monoclinic RbGeCl₃ [P2₁/m, No. 11] by r²SCAN+rVV10 → unit cell volume (10 atoms) 295.5 Å³
rhombohedral In₈PAs₇ [R3m, No. 160] by PET-OMat-S (machine-learned potential) → unit cell volume (hexagonal axes, 48 atoms) 1405 Å³
CuAu-ordered Ga₂AsP by GFN1-xTB (tight binding) → unit cell volume 92.68 Å³, number of atoms in the cell 4
Mn4Sb3As [P-6m2] by r²SCAN → unit cell volume (8 atoms) 165.3 Å³, volume per atom 20.66 Å³
rhombohedral Ba₂Pd₆ZnB [R3̄m, No. 166] by r²SCAN → unit cell volume (hexagonal axes, Z = 3) 583.8 Å³
pyrochlore La2Ti2O7 [Fd-3m] by HSE06 → unit cell volume (88 atoms) 1122 Å³
monoclinic Hf₂GeSi₃N₈ [Pm, No. 6] by PET-OMAD-S (machine-learned potential) → unit cell volume 175.7 Å³, number of atoms in the cell 14, volume per atom 12.55 Å³
CaC2-type GdC₂ by HSEsol → unit cell volume (Z = 2) 84.60 Å³
orthorhombic PdNiPtSi₂ [Pmc2₁, No. 26] by mBEEF → unit cell volume (10 atoms) 129.3 Å³, volume per atom 12.93 Å³
monoclinic Pt₅Pd₃Si₈ [Pm, No. 6] by PBE → unit cell volume (Z = 1) 245.0 Å³
orthorhombic ZrSnS₄ [Pmc2₁, No. 26] by PET-OMAD-S+D3(BJ) (machine-learned potential) → unit cell volume (12 atoms) 253.3 Å³, volume per atom 21.11 Å³
Y6FeBi2 [P-62m] by PBEsol → unit cell volume (9 atoms) 241.9 Å³
Cr2SnC [R3m] by rMS-RPBEl → unit cell volume (hexagonal axes, 12 atoms) 159.6 Å³
tetragonal Co₈GeN [P4̄2m, No. 111] by PET-OMat-S (machine-learned potential) → unit cell volume (Z = 1) 121.4 Å³
cubic MgZrF₆ by PBE → unit cell volume 525.4 Å³, number of atoms in the cell 32
vacancy-ordered double perovskite Cs₂TeCl₆ by PBE → unit cell volume 1248 Å³, number of formula units Z 4